Calculated properties

1. Hg2AlSbCl4 (Pbcn, no. 60): r2SCAN+rVV10 formation energy -1.16 eV per atom
2. KBiTe2 (R3m, no. 160), at a pressure of 3 GPa: DFT (PBEsol) volume 33.1 Å³ per atom
3. Si(110) [Fd-3m] covered by SrMg2Sb2(10-11) [P-3m1]: r2SCAN+rVV10 with HSE06 band edges valence offset (film less substrate) 0.0185 eV, conduction offset (film less substrate) 0.198 eV
4. Sc2VPO8 (I-4m2, no. 119), at a pressure of 3 GPa: HSE06 hybrid DFT change in volume -1.782 %
5. BaTeS3 (Pnma, no. 62): r2SCAN+rVV10 bulk over shear modulus 1.83, longitudinal sound speed 3.57 km/s, transverse sound speed 2.01 km/s, mean sound speed 2.24 km/s, Debye temperature 219 K, minimum lattice thermal conductivity 0.46 W/(m K)
6. Ag(100)/1L-MoTe2: r2SCAN+rVV10 with HSE06 band edges (remark: this method failed a lab check: a barrier's change between two contacts, against spectra) electron barrier 0.460 eV, hole barrier 0.916 eV
7. Zr5Pb3–Si(001) interface: r2SCAN with HSE06 band edges (remark: this method failed its lab check) electron barrier 0.26 eV, hole barrier 0.86 eV
8. Fe6PdPt5 (Immm, no. 71): r2SCAN meta-GGA states at the Fermi level 0.62 per eV per atom
9. Cs3Al2Sb3 (P2_1/m, no. 11), native aluminum interstitial (Al(i)): r2SCAN+rVV10 with HSE06 band edges zero phonon line (hole capture at charge 0) 0.91 eV, relaxation energy (hole capture at charge 0) 0.26 eV, mean phonon energy (hole capture at charge 0) 23 meV, lower bound on the Huang Rhys factor (hole capture at charge 0) 11.2, classical barrier to nonradiative capture (hole capture at charge 0) 0.41 eV, emission peak if radiative (hole capture at charge 0) 0.65 eV
10. MoCoNi2 (Cmcm), (001) surface, 6.2 Å film: EAM (force field) surface energy 1.73 J/m²
11. hafnon (HfSiO4), vacancy-titanium pair (VSi–TiHf): HSE06 hybrid DFT (remark: Ti_Hf–v_Si(-4) may not be converged; Ti_Hf–v_Si can rearrange into a lower defect; v_Si(-4) may not be converged; v_Si can rearrange into a lower defect) binding energy (positive if they attract) (Fermi level at mid-gap) 1.19 eV
12. C5H13Cl3N2Zn (P2_1, no. 4), at a pressure of 2 GPa: r2SCAN+rVV10 calculated band gap 5.79 eV
13. amorphous Al82Sr13Zr5 oxide: r2SCAN+rVV10 (remark: a learned potential made the glass) harmonic heat capacity (100 K) 0.225 J/(g K), harmonic heat capacity (150 K) 0.368 J/(g K), harmonic heat capacity (200 K) 0.491 J/(g K), harmonic heat capacity (250 K) 0.592 J/(g K), harmonic heat capacity (300 K) 0.671 J/(g K), harmonic heat capacity (400 K) 0.780 J/(g K)
14. Cs4SrF6 (R-3c, no. 167): r2SCAN meta-GGA electron density of states mass 0.51 m_e, effective density of conduction states at 300 K 9.2e+18 per cm³, distance to the next conduction band 0.65 eV, hole mass 6.3 m_e, hole density of states mass 5.9 m_e, effective density of valence states at 300 K 3.6e+20 per cm³
15. CuHTe (P-1, no. 2): r2SCAN+rVV10 width of hyperbolic range 2.21 eV, mean interband ε2 from 800 to 2500 nm 4.8
16. BaIr2Zn3 (Cmcm): r2SCAN meta-GGA interband ε2 (3 eV) 7.4, interband ε2 (5 eV) 7.1
17. SiO2(101) [P4_12_12] covered by TiSi2(010) [Fddd]: r2SCAN+rVV10 shortest distance across 1.78 Å, interface dipole -1.76 eV
18. Sc2CuAgSn2 (P3m1, no. 156): HSE06 hybrid DFT calculated band gap 0.00 eV
19. Ta2PtSe4S2 (C2/m, no. 12): r2SCAN+rVV10 permittivity at 633 nm (ε1) 12, permittivity at 633 nm (ε2) 4.5
20. YNbO4 (P2/c, no. 13): DFT (PBEsol) (remark: without LO-TO splitting) highest zone-center phonon frequency 795 cm⁻¹ [expt.: YNbO4 (M fergusonite (monoclinic), C2/c): highest zone-centre phonon 815 cm⁻¹ (powder, Raman-active modes only, Raman spectroscopy)]
21. CdZn3Se4 (Amm2), Cd vacancy, in the growth that favours it most: r2SCAN+rVV10 with HSE06 band edges formation energy with Fermi level in mid gap 1.04 eV
22. BeGeN2 (P2_1, no. 4): an optimally tuned hybrid (PBE-based) tuned share of exact exchange at short range 25.1 %, spread of the Wannier function that it's tuned on 1.27 Å²
23. Pb4IF7 (Cmcm, no. 63): r2SCAN shifted to the HSE06 gap refractive index at 589 nm (along a) 2.09, refractive index at 589 nm (along b) 2.04, refractive index at 589 nm (along c) 2.10
24. ThCd2Pb (P4/mmm, no. 123): r2SCAN meta-GGA mean Bader charge (Th) 1.47 e, mean Bader charge (Cd) -0.35 e, mean Bader charge (Pb) -0.77 e
25. KSrFeF6 (P312, no. 149): r2SCAN+U energy above hull 82 meV/atom, density 3.32 g/cm³
26. fcc Ir (Fm-3m): r2SCAN meta-GGA plasma energy 10.8 eV, root mean square Fermi speed 0.86 ×10⁶ m/s, states of both spins at Fermi level 0.86 per eV per atom, electron phonon coupling lambda 0.43, transport electron phonon coupling 0.49, phonon energy below which half of the transport coupling lies 18 meV [expt.: electron–phonon coupling constant 0.34 (by McMillan's formula, from Tc and Debye temperature with mu* = 0.13)]
27. Sc2InGe2 (P4/mbm, no. 127): r2SCAN meta-GGA states at the Fermi level per eV per atom of its element (Sc 3d) 0.71, states at the Fermi level per eV per atom of its element (In 5s) 0.28, states at the Fermi level per eV per atom of its element (In 5p) 0.19, states at the Fermi level per eV per atom of its element (Ge 4s) 0.087, states at the Fermi level per eV per atom of its element (Ge 4p) 0.23
28. SrBi2O4(100) [C2/m] covered by MoSi2(101) [I4/mmm]: r2SCAN+rVV10 shortest distance across 1.70 Å, interface dipole 2.35 eV
29. Sc2NS (Fd-3m, no. 227): r2SCAN meta-GGA density 3.94 g/cm³, energy above competing phases 49 meV/atom, cohesive energy 6.04 eV/atom
30. NaPaAs2 (R-3m): r2SCAN+rVV10 hole mass (in the ab plane) 0.96 m_e, hole mass (along c) 1.4 m_e
31. Mg2Ag5Zn (Pbam, no. 55): r2SCAN meta-GGA quadrupole coupling size (Zn) 1.55 MHz, highest NQR line (Zn) 0.459 MHz
32. Tl3BS3 (P2_1/m, no. 11), vacant thallium site (VTl), 2e site (0.17, 0.25, 0.02): r2SCAN with HSE06 band edges (remark: further charges may be stable) unpaired electrons (charge 0) 1, unpaired electrons (charge -1) 0.00